First-principles data

| Compound | Space group | System | Functional | Remark | Result |
|---|---|---|---|---|---|
| YOF | Pnma | F monovacancy | r2SCAN with HSE06 band edges | further charges may be stable | zero-phonon line energy E_ZPL for capture of a hole by the defect with charge 0 4.40 eV |
| AlGa₇Sb₈ | F-43m | vanadium substituting for Ga, site 24g at 0.0 0.25 0.25 | hybrid DFT (HSE06) | - | zero-phonon line energy E_ZPL for capture of a hole by the defect with charge -1 0.66 eV; Franck-Condon shift dFC for capture of a hole by a center of charge -1 0.12 eV; average vibrational quantum for hole capture by a center of charge -1 17 meV; S (Huang–Rhys, lower bound) for h⁺ capture at q = -1 7.1; classical barrier ΔEb for non-radiative hole capture in the -1 charge state 0.60 eV; luminescence band maximum for radiative capture of a hole by the defect with charge -1 0.54 eV |
| orthorhombic AgCsCl₂ | - | Cs-on-Ag antisite defect | r2SCAN+rVV10 with HSE06 band edges | - | ZPL of the conduction-band-to-defect transition (initial charge state +1) 3.11 eV; lattice reorganization energy λ (e⁻ capture, initial q = +1) 0.89 eV; mean phonon energy of the q → q − 1 electron-capture transition with q = +1 24 meV; classical barrier for nonradiative electron capture in the +1 charge state 1.40 eV; free-to-bound emission peak (radiative electron capture, initial q = +1) 2.22 eV; PL FWHM (300 K, electron capture, initial charge +1) 0.52 eV |
| kesterite Ag2ZnGeS4 | I-4 | F on S's site | r2SCAN with HSE06 band edges | - | zero-phonon line energy E_ZPL for capture of a hole by the defect with charge -1 1.12 eV; Franck-Condon shift dFC for capture of a hole by a center of charge -1 0.33 eV; average vibrational quantum for hole capture by a center of charge -1 21 meV; classical barrier ΔEb for non-radiative hole capture in the -1 charge state 0.46 eV; luminescence band maximum for radiative capture of a hole by the defect with charge -1 0.79 eV; luminescence band width at room temperature for capture of a hole by the defect with charge -1 0.32 eV |
| russellite WBi₂O₆ | - | Cr substituting for W | r2SCAN with HSE06 band edges | - | zero-phonon line energy E_ZPL for capture of a hole by the defect with charge -1 1.90 eV; Franck-Condon shift dFC for capture of a hole by a center of charge -1 0.96 eV; average vibrational quantum for hole capture by a center of charge -1 65 meV; S (Huang–Rhys, lower bound) for h⁺ capture at q = -1 14.7; classical barrier ΔEb for non-radiative hole capture in the -1 charge state 0.23 eV; luminescence band maximum for radiative capture of a hole by the defect with charge -1 0.93 eV |
| SrBa₃O₄ | Cmmm | native O interstitial | r2SCAN with HSE06 band edges | further charges may be stable | ZPL of the conduction-band-to-defect transition (initial charge state -1) 1.80 eV |
| LaCuS2 | P21/c | S vacancy, site 4e at 0.42 0.12 0.72 | r2SCAN with HSE06 band edges | further charges may be stable | zero-phonon line energy E_ZPL for capture of a hole by the defect with charge 0 1.11 eV; Franck-Condon shift dFC for capture of a hole by a center of charge 0 0.54 eV; luminescence band maximum for radiative capture of a hole by the defect with charge 0 0.56 eV; luminescence band width at room temperature for capture of a hole by the defect with charge 0 0.40 eV |
| Al₂Se₃ | Cc | Dy substituting for Al, site 4a at 0.03 0.25 0.5 | r2SCAN+rVV10 with HSE06 band edges | - | ZPL of the conduction-band-to-defect transition (initial charge state +1) 2.62 eV; lattice reorganization energy λ (e⁻ capture, initial q = +1) 0.59 eV; mean phonon energy of the q → q − 1 electron-capture transition with q = +1 28 meV; classical barrier for nonradiative electron capture in the +1 charge state 1.74 eV; free-to-bound emission peak (radiative electron capture, initial q = +1) 2.03 eV; PL FWHM (300 K, electron capture, initial charge +1) 0.43 eV |
| BaGaSnH | P3m1 | interstitial Ga | r2SCAN with HSE06 band edges | further charges may be stable | ZPL of the conduction-band-to-defect transition (initial charge state +2) 0.61 eV; lattice reorganization energy λ (e⁻ capture, initial q = +2) 0.19 eV; mean phonon energy of the q → q − 1 electron-capture transition with q = +2 59 meV; classical barrier for nonradiative electron capture in the +2 charge state 0.24 eV; free-to-bound emission peak (radiative electron capture, initial q = +2) 0.42 eV; PL FWHM (300 K, electron capture, initial charge +2) 0.28 eV |
| orthorhombic GaAgS₂ | - | S monovacancy, site 4a at 0.1 0.14 0.61 | r2SCAN with HSE06 band edges | - | zero-phonon line energy E_ZPL for capture of a hole by the defect with charge -1 1.78 eV; Franck-Condon shift dFC for capture of a hole by a center of charge -1 0.20 eV; luminescence band maximum for radiative capture of a hole by the defect with charge -1 1.58 eV; luminescence band width at room temperature for capture of a hole by the defect with charge -1 0.26 eV |
| GaInZnO₄ | R3m | Ti substituting for Zn | DD-RSH-CAM | further charges may be stable | zero-phonon line energy E_ZPL for capture of a hole by the defect with charge +1 3.76 eV; Franck-Condon shift dFC for capture of a hole by a center of charge +1 1.44 eV; average vibrational quantum for hole capture by a center of charge +1 74 meV; S (Huang–Rhys, lower bound) for h⁺ capture at q = +1 19.7 |
| sphalerite ZnSe | - | Fe substituting for Zn | hybrid DFT (HSE06) | - | ZPL of the conduction-band-to-defect transition (initial charge state +1) 2.09 eV; lattice reorganization energy λ (e⁻ capture, initial q = +1) 0.25 eV; mean phonon energy of the q → q − 1 electron-capture transition with q = +1 25 meV; lower limit on the Huang–Rhys factor for electron capture by a center of charge +1 10.1; classical barrier for nonradiative electron capture in the +1 charge state 3.34 eV; free-to-bound emission peak (radiative electron capture, initial q = +1) 1.84 eV |
| CaN₆ | Fddd | O substituting for N, site 32h at 0.03 0.31 1.0 | r2SCAN with HSE06 band edges | - | zero-phonon line energy E_ZPL for capture of a hole by the defect with charge -1 2.55 eV; Franck-Condon shift dFC for capture of a hole by a center of charge -1 1.32 eV; average vibrational quantum for hole capture by a center of charge -1 66 meV; S (Huang–Rhys, lower bound) for h⁺ capture at q = -1 20.0; classical barrier ΔEb for non-radiative hole capture in the -1 charge state 0.29 eV; luminescence band maximum for radiative capture of a hole by the defect with charge -1 1.24 eV |
| C | Fd-3m | substitutional Mg dopant | hybrid DFT (HSE06) | - | zero-phonon line energy E_ZPL for capture of a hole by the defect with charge -2 3.00 eV; average vibrational quantum for hole capture by a center of charge -2 140 meV |
| Pd₃CaBa₂O₆ | Fmmm | La substituting for Ca | r2SCAN with HSE06 band edges | further charges may be stable | zero-phonon line energy E_ZPL for capture of a hole by the defect with charge 0 1.96 eV |
| orthorhombic perovskite ZrCaO₃ | - | O monovacancy, site 4c at 0.46 0.25 0.61 | r2SCAN with HSE06 band edges | further charges may be stable | zero-phonon line energy E_ZPL for capture of a hole by the defect with charge +1 3.69 eV; average vibrational quantum for hole capture by a center of charge +1 54 meV; luminescence band maximum for radiative capture of a hole by the defect with charge +1 2.57 eV |
| SrBa₃Sb₂O₉ | P-1 | Ba monovacancy, site 2i at 0.36 0.68 0.6 | r2SCAN with HSE06 band edges | - | ZPL of the conduction-band-to-defect transition (initial charge state -1) 3.61 eV; lattice reorganization energy λ (e⁻ capture, initial q = -1) 1.64 eV; mean phonon energy of the q → q − 1 electron-capture transition with q = -1 53 meV; classical barrier for nonradiative electron capture in the -1 charge state 0.59 eV; free-to-bound emission peak (radiative electron capture, initial q = -1) 1.97 eV; PL FWHM (300 K, electron capture, initial charge -1) 0.79 eV |
| type-II clathrate Ge | - | single vacancy, site 8a at 0.12 0.12 0.12 | r2SCAN with HSE06 band edges | In silicon so small a cell misses the pairing of the vacancy's bonds, so +1 comes out stable, which it isn't, and in r2SCAN the levels were 0.4 eV off | ZPL of the conduction-band-to-defect transition (initial charge state +1) 0.92 eV; lattice reorganization energy λ (e⁻ capture, initial q = +1) 0.29 eV; mean phonon energy of the q → q − 1 electron-capture transition with q = +1 11 meV; lower limit on the Huang–Rhys factor for electron capture by a center of charge +1 25.7; classical barrier for nonradiative electron capture in the +1 charge state 0.34 eV; free-to-bound emission peak (radiative electron capture, initial q = +1) 0.63 eV |
| YAM (Al₂Y₄O₉) | - | Al monovacancy, site 4e at 0.22 0.18 0.63 | r2SCAN with HSE06 band edges | further charges may be stable | ZPL of the conduction-band-to-defect transition (initial charge state 0) 3.54 eV; lattice reorganization energy λ (e⁻ capture, initial q = 0) 1.86 eV; mean phonon energy of the q → q − 1 electron-capture transition with q = 0 75 meV; classical barrier for nonradiative electron capture in the 0 charge state 0.38 eV; free-to-bound emission peak (radiative electron capture, initial q = 0) 1.68 eV; PL FWHM (300 K, electron capture, initial charge 0) 0.93 eV |
| La₂Si₂O₇ | P1 | Al substituting for Si, site 1a at 0.58 0.44 0.36 | r2SCAN with HSE06 band edges | - | ZPL of the conduction-band-to-defect transition (initial charge state 0) 4.84 eV; lattice reorganization energy λ (e⁻ capture, initial q = 0) 1.23 eV; mean phonon energy of the q → q − 1 electron-capture transition with q = 0 66 meV; lower limit on the Huang–Rhys factor for electron capture by a center of charge 0 18.6; classical barrier for nonradiative electron capture in the 0 charge state 2.64 eV; free-to-bound emission peak (radiative electron capture, initial q = 0) 3.61 eV |
| Ta₃YN₆ | P2₁/m | Y monovacancy | r2SCAN with HSE06 band edges | further charges may be stable | zero-phonon line energy E_ZPL for capture of a hole by the defect with charge +2 1.10 eV; classical barrier ΔEb for non-radiative hole capture in the +2 charge state 0.00 eV |
| Ga4AsP3 | P-43m | As on Ga's site | r2SCAN with HSE06 band edges | - | zero-phonon line energy E_ZPL for capture of a hole by the defect with charge 0 1.00 eV; Franck-Condon shift dFC for capture of a hole by a center of charge 0 0.16 eV; average vibrational quantum for hole capture by a center of charge 0 32 meV; S (Huang–Rhys, lower bound) for h⁺ capture at q = 0 4.8; classical barrier ΔEb for non-radiative hole capture in the 0 charge state 1.14 eV; luminescence band maximum for radiative capture of a hole by the defect with charge 0 0.85 eV |
| Ba(BF4)2 | C2/m | interstitial F | r2SCAN with HSE06 band edges | - | ZPL of the conduction-band-to-defect transition (initial charge state 0) 7.43 eV; lattice reorganization energy λ (e⁻ capture, initial q = 0) 2.33 eV; mean phonon energy of the q → q − 1 electron-capture transition with q = 0 60 meV; lower limit on the Huang–Rhys factor for electron capture by a center of charge 0 38.5; classical barrier for nonradiative electron capture in the 0 charge state 2.80 eV; free-to-bound emission peak (radiative electron capture, initial q = 0) 5.11 eV |
| Ag₅YSr₂S₆ | C2/m | S monovacancy, site 4i at 0.16 0 0.11 | r2SCAN with HSE06 band edges | - | ZPL of the conduction-band-to-defect transition (initial charge state +2) 1.59 eV; lattice reorganization energy λ (e⁻ capture, initial q = +2) 1.33 eV |